When TaInO4 (Cmmm, no. 65) is calculated with AM05, the cell volume is 149.1 Å³, the number of formula units Z is 2 and the volume per atom is 12.42 Å³.